Computed values

Calculations on YW$_3$B$_4$ (Pmm2, #25) with r2SCAN meta-GGA yield a compression modulus of 232 GPa.

Calculations on Ba3Zn2NiO6 (C2) with r2SCAN meta-GGA yield a compression modulus of 92 GPa.